DFT results

formula	space group	method	result
WMoS3Se	P3m1	r²SCAN+D3(BJ)	unit cell volume 111.1 Å³; number of formula units Z 1
Fe2Rh6Al3Ga	I4mm	HSE	unit cell volume 318.9 Å³; number of formula units Z 2
Cs4Mg2Pb2As3P	Fmm2	r²SCAN	unit cell volume 1659 Å³; number of formula units Z 4; volume per atom 34.57 Å³
YGaN2	R3m	GGA-PBEsol	unit cell volume (hexagonal axes, 24 atoms) 348.5 Å³